Computed values

r²SCAN gives SnTe in Pnma (remark: doubtful: it includes the strain energy of another functional's geometry) a relative total energy (Cmcm phase taken as zero) of -11.28 meV/atom.